DFT results

crystal & functional & average QTAIM atomic volume of Pd [Å3] & average QTAIM atomic volume of Ag [Å3] & average QTAIM atomic volume of S [Å3] \\
\hline
kravtsovite (PdAg$_2$S) & DFT (r2SCAN) & 16.7 & 17.6 & 17.6 \\